formula & space group & system & method & remark & result \\
\hline
VP2O7 & P21/c & - & r2SCAN+U & - & average Bader charge of V 2.36 e; average Bader charge of P 3.90 e; average Bader charge of O -1.45 e \\
WCo2RuP4 & P-6m2 & - & r²SCAN & - & bulk resistivity times mean free path along the axis where the product is largest 45.3 ×10⁻¹⁶ Ω m² \\
K2CdCr2O8·2H2O & P-1 & - & r²SCAN & - & formation energy relative to the convex hull 0.0 meV per atom; atomisation energy per atom 4.18 eV/atom; calculated density 3.09 g/cc \\
C11H11CuNO7 & P-1 & - & r2SCAN+rVV10 & - & m*_DOS (electrons) 21 m0; Nc at 300 K 2.5e+21 per cm³; energy offset of the next same-spin conduction band 0.00 eV; m*_DOS,h 22 m0; VB effective density of states at 300 K 2.6e+21 per cm³; splitting between the top valence band and the next same-spin band 0.00 eV \\
MnB2O4 & C2/c & - & r2SCAN+U & - & vibrational Helmholtz energy A_vib at 50 K 110 meV per atom; vibrational Helmholtz energy A_vib at 100 K 109 meV per atom; vibrational Helmholtz energy A_vib at 200 K 105 meV per atom; vibrational Helmholtz energy A_vib at 298 K 96 meV per atom; vibrational Helmholtz energy A_vib at 600 K 40 meV per atom; vibrational Helmholtz energy A_vib at 1000 K -83 meV per atom \\
MnCrV4O12 & P1 & - & r2SCAN+U & - & vibrational Helmholtz energy A_vib at 50 K 72 meV per atom; vibrational Helmholtz energy A_vib at 100 K 71 meV per atom; vibrational Helmholtz energy A_vib at 200 K 61 meV per atom; vibrational Helmholtz energy A_vib at 298 K 45 meV per atom; vibrational Helmholtz energy A_vib at 600 K -41 meV per atom; vibrational Helmholtz energy A_vib at 1000 K -208 meV per atom \\
Ca4GdO(BO3)3 & Cm & - & vdW-DF3-opt2 & - & bulk modulus K 105 GPa \\
YH2S2Cl & P21/m & - & r²SCAN & - & heat of formation -1.35 eV/atom \\
amorphous Sb33Ge27Te40 & - & - & r2SCAN+rVV10 & a learned potential made the glass; its conductivities tend to be high & Cahill-Pohl minimum thermal conductivity at 300 K 0.29 W/(m·K); high-temperature amorphous limit of thermal conductivity (Cahill–Pohl) 0.29 W/(m·K); longitudinal sound velocity 2.53 km s⁻¹; transverse elastic wave velocity 1.39 km s⁻¹ \\
ZnGa3 & P4/mmm & +0.5% uniaxial strain along [110] & MACE-MPA-0 (machine-learned potential) & doubtful: it relaxed to a cell whose proportions differ from the given one's by over 8% & average volume per atom 18.0 Å³/atom \\
ordered Cd0.6Hg0.4Te & R3m & - & M08-HX & - & calculated Eg (direct) 3.025 eV \\
Mg3Ag2In & P4/mmm & - & r²SCAN & - & real part of the dielectric function at 633 nm -31; imaginary relative permittivity (2nk) at 633 nm 17 \\